When C2MnNiO6 (space group No. 148) is calculated with r2SCAN+U, the net magnetic moment is 3.0 μB per formula unit.